1. GeSc2Te4 [R-3m]: rVV10 conventional cell volume (hexagonal axes) 632.4 Å³, number of atoms in the cell 21
2. Cu4 Pb1 S6 Sn1 [No. 8]: HSE06 hybrid DFT conventional cell volume 498.5 Å³, number of atoms in the cell 24, volume per atom 20.77 Å³
3. Ag2 Cd2 Cl3 I3 [No. 8]: PET-OMAD-S (machine-learned potential) conventional cell volume 581.9 Å³, number of formula units Z 2, volume per atom 29.10 Å³
4. Be22 W1 [No. 227]: r2SCAN meta-GGA conventional cell volume (184 atoms) 1542 Å³
5. Zr4ZnSnC2 [P-6m2]: r2SCAN meta-GGA conventional cell volume 140.9 Å³, number of atoms in the cell 8, volume per atom 17.61 Å³
6. W4ZrTiMo2S16 [Amm2]: r2SCAN+rVV10 conventional cell volume 896.7 Å³, number of formula units Z 2
7. Mn1 Pd1 S3 Se1 [No. 8]: rev-vdW-DF2 conventional cell volume 215.1 Å³, number of formula units Z 2, volume per atom 17.93 Å³
8. La3 S6 Y1 [No. 156]: DFT-LDA conventional cell volume 243.9 Å³, number of formula units Z 1
9. Nb1 P1 Ta2 [No. 63]: PET-OMAD-S (machine-learned potential) conventional cell volume (Z = 4) 258.1 Å³
10. Ag2 Al1 [No. 63]: SOGGA conventional cell volume 190.4 Å³, number of formula units Z 4
11. As1 La1 Pd1 [No. 187]: LAK conventional cell volume (3 atoms) 70.65 Å³
12. O2 Pr2 Se1 [No. 38]: r2SCAN meta-GGA conventional cell volume (Z = 2) 214.9 Å³, volume per atom 21.49 Å³
13. Ca1 Pb1 S5 Sn3 [No. 44]: HSE06 hybrid DFT conventional cell volume (Z = 2) 497.3 Å³, volume per atom 24.86 Å³
14. Mg1 O6 Pr2 Sn1 [No. 123]: DFT (PBEsol) conventional cell volume (Z = 1) 123.7 Å³
15. Cu1 Pt1 Ti1 W1 [No. 47]: SCAN+rVV10 conventional cell volume (4 atoms) 56.39 Å³
16. Ag4 Sc5 Sn1 [No. 123]: PET-MAD-S 1.6 (machine-learned potential) conventional cell volume (10 atoms) 205.4 Å³, volume per atom 20.54 Å³
17. H2 O6 V2 Zr1 [No. 164]: MACE-MPA-0+D3(BJ) (machine-learned potential) (remark: doubtful: it relaxed to a cell whose proportions differ from the given one's by over 8%) conventional cell volume (11 atoms) 187.5 Å³, volume per atom 17.04 Å³
18. As2 Cr1 K1 S7 [No. 5]: r2SCAN meta-GGA conventional cell volume 566.3 Å³, number of atoms in the cell 22, volume per atom 25.74 Å³
19. B1 Rh1 [No. 194]: r2SCAN meta-GGA conventional cell volume (4 atoms) 40.40 Å³
20. B2 Ga1 N1 Sb2 [No. 156]: BLYP conventional cell volume 105.7 Å³, number of atoms in the cell 6, volume per atom 17.62 Å³
21. Cu9 Ni1 [No. 187]: DFT (PBEsol) conventional cell volume (Z = 1) 112.4 Å³, volume per atom 11.24 Å³
22. Zr7P4O8 [P-1]: DFT (PBE) conventional cell volume 309.1 Å³, number of atoms in the cell 19
23. Hg3 K6 O1 [No. 12]: r2SCAN meta-GGA conventional cell volume 742.2 Å³, number of atoms in the cell 20, volume per atom 37.11 Å³
24. Ga2 S4 Sb1 [No. 87]: r2SCAN meta-GGA conventional cell volume (Z = 2) 332.5 Å³, volume per atom 23.75 Å³
25. LaPd2Ge2 [I4/mmm]: SevenNet-0 (machine-learned potential) conventional cell volume (Z = 2) 198.7 Å³
26. B4 C4 Ca1 Sr1 [No. 97]: r2SCAN meta-GGA conventional cell volume 226.1 Å³, number of formula units Z 2
27. Ge1 Hf1 O8 Sn2 [No. 8]: DFT (PBE) conventional cell volume 322.1 Å³, number of atoms in the cell 24
28. Ba2 Mg3 Sr1 [No. 123]: r2SCAN meta-GGA conventional cell volume 241.4 Å³, number of formula units Z 1, volume per atom 40.23 Å³
29. Cu3 Ir1 [No. 166]: DFT (PBEsol) conventional cell volume (hexagonal axes) 147.3 Å³, number of formula units Z 3
30. Ge1 Mg1 Zn1 [No. 194]: r2SCAN meta-GGA conventional cell volume (6 atoms) 111.6 Å³
31. Al4 Ti2 Zr3 [No. 12]: r2SCAN meta-GGA conventional cell volume (18 atoms) 337.9 Å³, volume per atom 18.77 Å³
32. Bi3 Rb2 [No. 69]: r2SCAN+rVV10 conventional cell volume 1689 Å³, number of atoms in the cell 40, volume per atom 42.23 Å³